DFT results

Calculations on Tl3In2F7 in P1 with HSE06 yield a computed band gap of 3.7 eV.
With PBEsol, we obtain for CaZn2P2 in #164 (at 10 GPa) a computed band gap of 0.6 eV.